Computed values

| Crystal | Symmetry | Method | Remark | Result |
|---|---|---|---|---|
| bismuth oxyfluoride | Cc | DFT-HSE06 | - | unit-cell volume 526.1 Å³; number of formula units Z 8; volume per atom 21.92 Å³ |
| T′-neodymium cuprate | I4/mmm | DFT-r2SCAN | - | unit-cell volume 191.0 Å³; number of atoms in the cell 14 |
| potassium vanadium iodide (KVI3) | P63/mmc | DFT-PBEsol | not the ground state | unit-cell volume (10 atoms) 358.7 Å³ |
| Sc5GaN6 | P2/m | MACE-MPA-0 (machine-learned potential) | - | unit-cell volume (Z = 1) 134.6 Å³; volume per atom 11.22 Å³ |